LuBiP2O8 (P3221, no. 154)
functional: HSE06, on the structure from r2SCAN
high-frequency dielectric constant (HSE06): 3.07

Cs2BrCl5 (R-3m)
functional: HSE06, on the structure from r2SCAN+rVV10
high-frequency dielectric constant (HSE06): 3.29

potassium germanium fluoride (P-3m1, no. 164)
functional: HSE06, on the structure from r2SCAN+rVV10
high-frequency dielectric constant (HSE06): 2.02

beryllium difluoride (P63mc, no. 186)
functional: HSE06, on the structure from r2SCAN+rVV10
high-frequency dielectric constant (HSE06): 1.54

Na2KB3O6 (Cc, no. 9)
functional: HSE06, on the structure from r2SCAN
high-frequency dielectric constant (HSE06): 2.30

rhombohedral AlBiO3 (R3c, no. 161)
functional: HSE06, on the structure from r2SCAN
high-frequency dielectric constant (HSE06): 5.21

magnesium dithiocyanate (C2/m, no. 12)
functional: HSE06, on the structure from r2SCAN
high-frequency dielectric constant (HSE06): 3.01

TaBiOF6 (P21/m, no. 11)
functional: HSE06, on the structure from r2SCAN
high-frequency dielectric constant (HSE06): 2.94